Simulation summary

tetragonal Rh5Pt4 in I4/mmm, tetragonal | r2SCAN meta-GGA | mass density: 16.58 g/cc | formation energy ΔEcp relative to the most competing phases: 5 meV atom⁻¹ | cohesive energy Ec: 5.57 eV/atom | DOS at the Fermi level: 1.60 per eV per atom
monoclinic ZrTa2C2 in Cm, monoclinic, spin polarization neglected | r2SCAN meta-GGA | mass density: 11.54 g/cc | cohesive energy Ec: 8.07 eV/atom | DOS at the Fermi level: 0.397 per eV per atom